DFT results

We ran PBEsol+DMFT on Ti5Cu6Al (Immm) (-0.8% biaxial strain in the (010) plane) and found that its electronic specific-heat coefficient γ is 64.73 mJ/(mol K²).

When ZrTiVN4 (Cmc21) is calculated with PBEsol+DMFT, the electronic specific-heat coefficient γ is 5.726 mJ/(mol K²).

When L12 VPt3 (-2% uniaxial strain along [111]) is calculated with PBEsol+DMFT, the electronic specific-heat coefficient γ is 41.44 mJ/(mol K²).

When LaFeSi3 (I4mm) (-4.5% uniaxial strain along [110]) is calculated with PBEsol+DMFT, the electronic specific-heat coefficient γ is 5.860 mJ/(mol K²).